At the PET-MAD-S 1.6 (machine-learned potential) level, the sodium gold aluminum chloride Na2AuAlCl6 (P4/mmm, tetragonal) shows a volume of the conventional unit cell (Z = 1) of 255.1 Å³. At the PET-OMat-S+D3(BJ) (machine-learned potential) level, Ta2NbPO10 (Pmm2, orthorhombic) shows a volume of the conventional unit cell of 163.3 Å³, a number of formula units Z of 1 and a volume per atom of 11.67 Å³. According to r²SCAN, KBiP2O7 (P1, triclinic) has a volume of the unit cell (11 atoms) of 169.3 Å³. According to HSE06, the strontium silver oxide Sr2Ag2O3 (Fdd2, orthorhombic) has a volume of the unit cell (56 atoms) of 982.8 Å³. At the r²SCAN+rVV10 level, the magnesium aluminum sulfide MgAl2S4 (Pc, monoclinic) shows a unit-cell volume of 305.8 Å³ and a number of formula units Z of 2. According to LDA, Pb4TeS3 (Pm-3m, cubic) has a volume of the unit cell of 212.1 Å³ and a number of formula units Z of 1. According to r²SCAN, the Sr-Au-Sn compound SrAu2Sn (R-3m, rhombohedral) has a cell volume (hexagonal axes, Z = 3) of 307.7 Å³ and a volume per atom of 25.64 Å³. At the r²SCAN level, the sodium nickel hydride Na2NiH4 (I4/mmm, tetragonal) shows a unit cell volume of 134.4 Å³ and a number of formula units Z of 2. According to r²SCAN, the Mg-Sn compound Mg7Sn (I4/mmm, tetragonal) has a volume of the unit cell (16 atoms) of 360.0 Å³. At the TM level, HgInPSe (R3m) shows a unit cell volume (hexagonal axes, 12 atoms) of 324.8 Å³ and a volume per atom of 27.07 Å³. According to r²SCANh, chalcopyrite CuInS2 (I-42d) has a unit cell volume (16 atoms) of 339.0 Å³. According to r²SCAN+rVV10, the mercury zinc selenide HgZnSe2 (I-42d, tetragonal) has a cell volume V (16 atoms) of 406.7 Å³ and a volume per atom of 25.42 Å³. According to r²SCAN, LuNiP (Pnma) has a cell volume (Z = 4) of 180.4 Å³. At the PET-OMat-S (machine-learned potential) level, Ta2Nb2WC5 (Imm2) shows a unit cell volume (Z = 2) of 223.2 Å³. At the PBE level, the potassium chromium chloride KCrCl3 (Pnma, orthorhombic) shows a unit cell volume (20 atoms) of 487.8 Å³. According to SevenNet-l3i5 (machine-learned potential), Mn5FeCo4 (P4/mmm) has a unit-cell volume (10 atoms) of 106.7 Å³.